At the PBEsol level, Al4SbTe3 (I4/mmm) shows a cell volume (Z = 2) of 382.5 Å³ and a volume per atom of 23.91 Å³.
According to HSE06, ZrGaSe (P4/nmm, #129) has a unit cell volume of 115.3 Å³ and a number of atoms in the cell of 6.